{"formula": "cubic KBaBi2O6", "sg": "No. 225", "xc": "r2SCAN", "cell volume V [Å³]": 623.2, "number of formula units Z": 4}
{"formula": "MoSi5C6", "sg": "P3m1", "xc": "MS-PBEl", "conventional cell volume [Å³]": 130.4, "number of atoms in the cell": 12}